Calculated properties

| formula | space group | functional | result |
|---|---|---|---|
| F7 Tl3 Zn2 | Cmmm | r2SCAN | unit-cell volume (24 atoms) 376.6 Å³; volume per atom 15.69 Å³ |
| Pd3Pt | Cmmm | r2SCAN | unit-cell volume 120.2 Å³; number of atoms in the cell 8; volume per atom 15.02 Å³ |